crystal & space group & functional & result \\
\hline
tetragonal magnesium cadmium telluride (MgCdTe2) & No. 115 & GGA-PBE & unit-cell volume 141.3 Å³; number of formula units Z 1; volume per atom 35.34 Å³ \\
triclinic PdSeICl & No. 2 & r2SCAN+rVV10 & unit-cell volume 213.6 Å³; number of atoms in the cell 8; volume per atom 26.70 Å³ \\
rhombohedral potassium lead tribromide & No. 167 & mBEEF & unit-cell volume (hexagonal axes, Z = 6) 1157 Å³; volume per atom 38.55 Å³ \\
triclinic HgAg2GeTeSe3 & No. 1 & r2SCANh & unit cell volume (Z = 1) 222.0 Å³ \\
tetragonal intermetallic PtZn2Ga & No. 123 & WC & volume of the conventional unit cell (Z = 1) 58.90 Å³; volume per atom 14.73 Å³ \\
Li2Mg2Si4O11 & P-1 & r²SCAN & conventional cell volume 407.4 Å³; number of atoms in the cell 38; volume per atom 10.72 Å³ \\
monoclinic CuF2 & P21/c & GGA-PBEsol & volume of the conventional unit cell 68.82 Å³; number of atoms in the cell 6; volume per atom 11.47 Å³ \\
triclinic sodium iridium oxide (Na4IrO5) & No. 2 & r²SCAN & conventional cell volume (20 atoms) 235.8 Å³ \\
orthorhombic Zn3Mg2S2Te3 & No. 44 & GGA-PBEsol & cell volume V 515.5 Å³; number of formula units Z 2 \\
GaAlNSb & P3m1 & GGA-PBEsol & volume of the conventional unit cell 71.66 Å³; number of atoms in the cell 4 \\
tetragonal lithium magnesium rhodium fluoride (LiMg4RhF12) & No. 109 & r²SCAN & volume of the conventional unit cell (72 atoms) 784.8 Å³ \\
tetragonal InPS4 & No. 82 & AM05 & unit cell volume (12 atoms) 301.9 Å³ \\
kappa-phase FeMo4Hf9 & - & GGA-PBE & cell volume V 548.0 Å³; number of formula units Z 2 \\
trigonal ordered Mg0.25Hg0.375Zn0.375Se & No. 156 & GGA-PBEsol & cell volume V 411.0 Å³; number of atoms in the cell 16 \\
trigonal GeSi10C & No. 156 & r2SCAN+SOC & conventional cell volume (Z = 1) 224.8 Å³ \\
Ba3CaTa2O9 & P-3m1 & CHGNet 0.3.0 (machine-learned potential) & conventional cell volume 228.1 Å³; number of atoms in the cell 15 \\
tetragonal intermetallic IrPt & No. 123 & GGA-PBE & unit-cell volume 30.10 Å³; number of atoms in the cell 2 \\
tetragonal nickel indium telluride (Ni6InTe2) & No. 107 & r2SCAN+rVV10 & cell volume V 268.4 Å³; number of atoms in the cell 18; volume per atom 14.91 Å³ \\
monoclinic intermetallic V9Mo & No. 12 & r²SCAN & unit-cell volume 269.3 Å³; number of atoms in the cell 20; volume per atom 13.47 Å³ \\
trigonal indium titanium nitride (InTiN2) & No. 164 & r²SCAN & unit-cell volume 113.3 Å³; number of formula units Z 2 \\
monoclinic ordered Sb2SeS0.5Te1.5 & No. 12 & GGA-PBE & unit cell volume 627.1 Å³; number of atoms in the cell 20 \\
Mg2SnSiP4 & I-4 & HSE & cell volume V 365.1 Å³; number of formula units Z 2; volume per atom 22.82 Å³ \\
Al2InN3 & C2/m & DFT-LDA & unit-cell volume (24 atoms) 232.8 Å³ \\
orthorhombic vanadium nickel boride (V3NiB5) & No. 63 & GGA-PBEsol & cell volume 296.3 Å³; number of formula units Z 4; volume per atom 8.230 Å³ \\